Calculated properties

Crystal  Symmetry  System  Functional  Result
Mn3Fe2Si3  P63/mcm  -  DFT (r2SCAN)  maximum local magnetic moment 3.21 μ_B; saturation magnetic polarisation J_s 1.55 T; abs((N_↑ − N_↓)/(N_↑ + N_↓)) at E_F 22 %; lowest energy among non-FM spin configurations, referenced to FM 18 meV per magnetic atom
KInGe2Cl8  P-1  -  r2SCAN+rVV10  energy above the hull (EAH) 47 meV/atom; E_coh 3.17 eV atom⁻¹; crystal density 2.97 g/cc
NbVF6  I4/mmm  +4.5% biaxial strain in the (001) plane  v2-sregTM  largest local magnetic moment (spin contribution) 2.445 μ_B
TiNiAl  #38  -  DFT (r2SCAN)  titanium 3d density of states at the Fermi energy per eV per titanium atom 1.08; nickel 3d density of states at the Fermi energy per eV per nickel atom 0.48; aluminum 3p density of states at the Fermi energy per eV per aluminum atom 0.23
Mg2Ag5  #15  -  DFT (r2SCAN)  CIELAB lightness 95; CIELAB a* (+ red, − green) 0.00; b* value 6; CIELAB chroma C* 6
Ti3MoWRh  #139  -  DFT (r2SCAN)  crystal density 9.430 g/cc; avg. NN distance r_NN 2.715 Å; length of lattice vector a 4.421 Å; c 18.96 Å; mean interatomic distance between molybdenum and its 8 nearest neighbouring atoms 2.720 Å; mean interatomic distance between tungsten and its 8 nearest neighbouring atoms 2.720 Å
Al2TiBr8  C2/c  -  r2SCAN+U+rVV10  volume per atom 30.5 Å³ per atom
In2Al3Sb5  #8  Ga atom occupying an In lattice site (Ga(In)), 1 in 6  TASK  theoretical widest band gap in the vicinity of the Fermi level 1.576 eV; theoretical E_gap (HOMO-LUMO) 1.576 eV